Computed values

At the r2SCAN level, Al5Pt2Ir3 in P4/mmm, #123 shows a unit cell volume (10 atoms) of 138.5 Å³ and a volume per atom of 13.85 Å³.
At the PBEsol level, VInNAs in P3m1, #156 (remark: doubtful) shows a unit cell volume of 66.75 Å³ and a number of formula units Z of 1.
According to MACE-MPA-0 (machine-learned potential), In2AlY3O9 in Cc, #9 has a unit cell volume (Z = 4) of 817.5 Å³.
At the r2SCAN level, GaGe14Sb in F-43m, #216 shows a unit cell volume (Z = 4) of 1512 Å³ and a volume per atom of 23.63 Å³.
At the PBEsol level, Fe2AsSb in Amm2, #38 shows a unit cell volume (24 atoms) of 359.8 Å³.
At the OFR2 level, Zn3HfLi2 in P4/mmm, #123 shows a unit cell volume of 90.00 Å³ and a number of formula units Z of 1.
At the PET-OMat-S (machine-learned potential) level, Ga5PAs3Sb in R3m shows a unit cell volume (hexagonal axes) of 732.0 Å³ and a number of formula units Z of 3.
At the r2SCAN-L level, B1 AgCl shows a unit cell volume of 173.2 Å³ and a number of formula units Z of 4.
According to MS2, chalcocyanite (CuSO4) has a unit cell volume (Z = 4) of 273.8 Å³.
According to PBEsol, In2Lu6N in Fm-3m, #225 has a unit cell volume (36 atoms) of 808.1 Å³.
According to r2SCAN+rVV10, KAg3Te2 in C2/m has a unit cell volume (24 atoms) of 649.9 Å³.
According to r2SCAN, ZrCaN2 in R-3m, #166 has a unit cell volume (hexagonal axes, Z = 3) of 160.0 Å³.